First-principles data

## BeTe0.923S0.077 [F-43m], random alloy
DFT-HSE06 results
computed band gap including spin-orbit coupling: 2.41 eV
computed bowing parameter b of the energy gap: 1.77 eV

## LaV0.5As0.5O4 [P21/c], randomly mixed alloy
DFT-HSE06 results
computed band gap including spin-orbit coupling: 5.28 eV

## Sr3Ca7Pt4 [C2/m]
DFT-r2SCAN results
computed band gap including spin-orbit coupling: 0.00 eV

## SrCaMg2Bi4 [I4mm]
r2SCAN+rVV10 results
computed band gap including spin-orbit coupling: 0.00 eV

## MgTaSn [P4/nmm]
DFT-r2SCAN results
computed band gap including spin-orbit coupling: 0.00 eV

## Ra2Au [Pnnm]
DFT-r2SCAN results
computed band gap including spin-orbit coupling: 0.00 eV

## LaAuBi [P63/mmc]
r2SCAN+rVV10 results
computed band gap including spin-orbit coupling: 0.00 eV

## CdTlSb [Pnma]
DFT-HSE06 results
computed band gap including spin-orbit coupling: 0.00 eV

## Te0.938Se0.062O3 [R-3c], random alloy
DFT-HSE06 results
computed band gap including spin-orbit coupling: 2.81 eV
computed minimum direct band gap: 2.85 eV
computed bowing parameter b of the energy gap: 1.50 eV

## Y7C3OI6 [Pmma]
DFT-HSE06 results
computed band gap including spin-orbit coupling: 0.00 eV

## Y4SnSeS2 [P2/m]
DFT-HSE06 results
computed band gap including spin-orbit coupling: 0.00 eV

## Ti0.875Hf0.125O2 [Pbca], randomly mixed alloy
DFT-HSE06 results
computed band gap including spin-orbit coupling: 3.98 eV
computed bowing parameter b of the energy gap: 1.45 eV

## Ca2Ga0.5Al1.5O5 [Ima2], random alloy
DFT-HSE06 results
computed band gap including spin-orbit coupling: 4.97 eV
computed bowing parameter b of the energy gap: 0.08 eV

## Sc6Ge2SbS3 [C2/m]
DFT-r2SCAN results
computed band gap including spin-orbit coupling: 0.00 eV

## NiPt [Pmmn]
DFT-r2SCAN results
computed band gap including spin-orbit coupling: 0.00 eV
experiment: Pt0.5Ni0.5 (alloy, disordered fcc, Fm-3m): band gap = 0 eV (a metal, no gap)

## Sc4SiTe2S [P2/m]
DFT-HSE06 results
computed band gap including spin-orbit coupling: 0.00 eV